{"formula": "rock-salt lanthanum monosulfide", "xc": "WC", "unit-cell volume [Å³]": 196.5, "number of atoms in the cell": 8, "volume per atom [Å³]": 24.57}
{"formula": "Hf4IrRh3As4", "sg": "P-43m", "xc": "PET-OMAD-S+D3(BJ) (machine-learned potential)", "unit cell volume [Å³]": 213.3, "number of formula units Z": 1}
{"formula": "tetragonal FeNO₂Sr", "sg": "P4/mmm, No. 123", "xc": "PET-OMat-S (machine-learned potential)", "conventional cell volume (5 atoms) [Å³]": 61.26, "volume per atom [Å³]": 12.25}
{"formula": "trigonal yttrium chromium iridium oxide YCrIrO₆", "sg": "P-31c, No. 163", "xc": "r²SCAN+U", "conventional cell volume [Å³]": 216.7, "number of atoms in the cell": 18}
{"formula": "delafossite cuprous aluminate", "sg": "R-3m, No. 166", "xc": "rigid-ion Morse (force field)", "conventional cell volume (hexagonal axes, 12 atoms) [Å³]": 118.1, "volume per atom [Å³]": 9.840}
{"formula": "hexagonal hafnium tungsten nitride HfWN₂", "sg": "P-6m2, No. 187", "xc": "DFT-r2SCAN", "cell volume V (4 atoms) [Å³]": 50.20}
{"formula": "Zr6NiGa2", "sg": "P-62m", "xc": "DFT-PBEsol", "unit cell volume [Å³]": 173.5, "number of atoms in the cell": 9, "volume per atom [Å³]": 19.27}
{"formula": "orthorhombic zinc manganese titanium oxide ZnMn₂Ti₂O₈", "sg": "Cmce, No. 64", "xc": "PBE+U", "volume of the conventional unit cell (52 atoms) [Å³]": 613.1, "volume per atom [Å³]": 11.79}
{"formula": "hexagonal cadmium telluride", "xc": "WC", "cell volume V (4 atoms) [Å³]": 135.8, "volume per atom [Å³]": 33.94}
{"formula": "hexagonal hafnium beryllium boride HfBeB", "sg": "P-6m2, No. 187", "xc": "r²SCAN+rVV10", "volume of the unit cell [Å³]": 33.54, "number of atoms in the cell": 3, "volume per atom [Å³]": 11.18}
{"formula": "ZrNi2", "sg": "Fd-3m", "xc": "DFT-PBEsol", "conventional cell volume [Å³]": 325.2, "number of atoms in the cell": 24, "volume per atom [Å³]": 13.55}
{"formula": "H4NI", "sg": "P4/nmm", "xc": "DFT (LDA)", "cell volume V [Å³]": 145.6, "number of formula units Z": 2, "volume per atom [Å³]": 12.13}
{"formula": "ZrWTi2Si4", "sg": "Pmmm", "xc": "DFT-r2SCAN", "unit cell volume [Å³]": 122.4, "number of atoms in the cell": 8}
{"formula": "orthorhombic yttrium nickel carbide Y₄Ni₁₃C₄", "sg": "Cmmm, No. 65", "xc": "DFT-r2SCAN", "unit-cell volume [Å³]": 532.6, "number of atoms in the cell": 42}
{"formula": "triclinic InSb₂Sc₅Te₄", "sg": "P1, No. 1", "xc": "SevenNet-l3i5 (machine-learned potential)", "unit cell volume (Z = 1) [Å³]": 323.1}
{"formula": "Cu (copper)", "xc": "rSCAN", "unit cell volume [Å³]": 45.89, "number of atoms in the cell": 4}